{"compound": "AgIn", "space_group": "Pnma", "method": "hybrid DFT (HSE06)", "conventional cell volume [Å³]": 169.2, "number of formula units Z": 4}
{"compound": "BiCaBr₂", "space_group": "R-3m", "method": "rev-vdW-DF2", "conventional cell volume (hexagonal axes, Z = 6) [Å³]": 832.8, "volume per atom [Å³]": 34.70}
{"compound": "Ga4AsSb3", "space_group": "R3m", "method": "MACE-MPA-0+D3(BJ) (machine-learned potential)", "conventional cell volume (hexagonal axes, 48 atoms) [Å³]": 1308}
{"compound": "EuCeN₂", "space_group": "P4/mmm", "method": "DFT (r2SCAN)", "conventional cell volume (4 atoms) [Å³]": 64.72}
{"compound": "AlInYAs₃", "space_group": "I4mm", "method": "DFT (PBEsol)", "conventional cell volume (12 atoms) [Å³]": 261.5, "volume per atom [Å³]": 21.79}
{"compound": "ReSbO2F8", "space_group": "P21/c", "method": "r²SCAN+rVV10", "conventional cell volume [Å³]": 640.3, "number of formula units Z": 4}
{"compound": "Zn₅CuNi₂", "space_group": "I4/mmm", "method": "vdW-DF-cx", "conventional cell volume [Å³]": 191.5, "number of atoms in the cell": 16}
{"compound": "Sr₅Sb₄O₁₅", "space_group": "P-3m1", "method": "MACE-MPA-0 (machine-learned potential)", "conventional cell volume (Z = 1) [Å³]": 334.0}
{"compound": "RuY₂", "space_group": "Pnma", "method": "DFT (r2SCAN)", "conventional cell volume (Z = 4) [Å³]": 289.0}
{"compound": "ordered Sn₀.₅Ge₀.₅", "space_group": "F-43m", "method": "DFT (r2SCAN)", "conventional cell volume [Å³]": 230.2, "number of atoms in the cell": 8, "volume per atom [Å³]": 28.78}
{"compound": "Al₃P₂As", "space_group": "Pmn2₁", "method": "PET-OMAD-S (machine-learned potential)", "conventional cell volume (12 atoms) [Å³]": 254.8}
{"compound": "fluorite-type cobalt disilicide", "method": "DFT (PBEsol)", "conventional cell volume [Å³]": 150.0, "number of formula units Z": 4}
{"compound": "ordered YSc₀.₅Ga₀.₅N₂", "space_group": "Pmmm", "method": "DFT (PBEsol)", "conventional cell volume (8 atoms) [Å³]": 100.8}
{"compound": "Fe₁₁B₃", "space_group": "Fm-3m", "method": "DFT (r2SCAN)", "conventional cell volume (Z = 8) [Å³]": 1197}
{"compound": "In₂CuAgS₄", "space_group": "C2", "method": "DFT (PBEsol)", "conventional cell volume [Å³]": 356.0, "number of formula units Z": 2, "volume per atom [Å³]": 22.25}
{"compound": "ordered Sn₀.₂₅Si₀.₂₅Ge₀.₅", "space_group": "Pmn2₁", "method": "DFT (LDA)", "conventional cell volume [Å³]": 190.4, "number of atoms in the cell": 8}